First-principles data

We ran r²SCAN+rVV10 on the 237Np Mössbauer parameters of Np2Cs2S5 (space group Cmce) and found that its isomer shift against NpAl2 (Np) is 1 mm/s.

When Hf22N23 (space group P-3m1) is calculated with r2SCAN, the density is 13.05 g/cm³, the energy above competing phases is 181 meV/atom, the cohesive energy is 7.29 eV/atom and the states at Fermi level is 0.23 per eV per atom.

When Nb replacing Al in SnAl2O5 (space group Cmcm) is calculated with r²SCAN, against HSE06's band edges, the defect's donor level, below the conduction-band bottom is 0.43 eV and the defect's deepest level, from the nearer band edge is 1.61 eV.

When SnCdAsP (space group I2_12_12_1) is calculated with r²SCAN+rVV10, the nearest neighbours (Sn–P) is 2.53 Å, the nearest neighbours (Cd–P) is 2.57 Å and the nearest neighbours (Sn–As) is 2.60 Å.

When AlGaCu2Pd2Zr2 (space group P-4m2) is calculated with r2SCAN, the shear modulus is 31.9 GPa, the Young's modulus is 89.5 GPa, the Poisson ratio is 0.40, the density is 8.16 g/cm³, the hydrostatic bulk modulus is 151 GPa and the universal anisotropy index is 1.5.

We ran r2SCAN on VNi6Sn (space group P4/mmm) and found that its formation energy is -0.17 eV/atom.

We ran HSE06 on AlZnNOF6 (space group C2/m) and found that its theoretical band gap is 3.85 eV.

When Pt3BBi (space group C2/m) is calculated with r2SCAN, the field gradient Vzz (B) is 0.45 ×10²¹ V/m², the field gradient's asymmetry (B) is 0.74, the quadrupole coupling size (B) is 0.441 MHz, the highest NQR line (B) is 0.240 MHz, the field gradient Vzz (Bi) is 33.4 ×10²¹ V/m² and the field gradient's asymmetry (Bi) is 0.70.

We ran r2SCAN on Mg8AgZn2 (space group Immm) and found that its interband ε2 (3 eV) is 6.2 and its interband ε2 (5 eV) is 1.1.

When Fe2PdPt4Cu (space group P4mm) is calculated with r2SCAN, the sizes of spin moments (with spin-orbit coupling, Fe) is 3.30 μB, the sizes of spin moments (with spin-orbit coupling, Pd) is 0.14 μB and the net spin moment (with spin-orbit coupling) is 7.69 μB per formula unit.

When ZnBa8 (space group Fmmm) is calculated with r2SCAN, the field gradient Vzz (Zn) is -2.78 ×10²¹ V/m², the field gradient's asymmetry (Zn) is 0.32, the quadrupole coupling size (Zn) is 8.20 MHz and the highest NQR line (Zn) is 2.41 MHz.

When YMo6Se8 (space group R-3) is calculated with r2SCAN, the plasma frequency is 1.24 eV, the rms Fermi velocity is 1.52 ×10⁵ m/s, the resistivity times mean free path is 51.9 ×10⁻¹⁶ Ω m², the lowest plasma frequency is 0.85 eV, the highest plasma frequency is 1.78 eV and the resistivity times mean free path along best axis is 25.6 ×10⁻¹⁶ Ω m².

When CsNa2MoF6 (space group P21/c) is calculated with r²SCAN+U, the mean Bader charge (Cs) is 0.92 e, the mean Bader charge (Na) is 0.91 e, the mean Bader charge (Mo) is 2.15 e and the mean Bader charge (F) is -0.82 e.

We ran r²SCAN+rVV10 on CuK5PoO2 (space group P4/mmm) and found that its electrons per atom (filled shells, O 2p) is 5.3 and its band centre from the valence band top (filled shells, O 2p) is -2.17 eV.

We ran r2SCAN on P2Te2O9 (space group Cc) and found that its energy above hull is 0.0 meV/atom, its cohesive energy is 4.59 eV/atom, its density is 4.46 g/cm³ and its formation energy with spin-orbit coupling is -1.742 eV/atom. Experiment gives it a formation enthalpy of -2264.4 kJ/mol (298 K).

When Tl3Ho5 (space group P6_3/mcm) is calculated with r2SCAN, the states at the Fermi level per eV per atom of its element (Ho 5d) is 1.06, the states at the Fermi level per eV per atom of its element (Tl 6s) is 0.018 and the states at the Fermi level per eV per atom of its element (Tl 6p) is 0.84.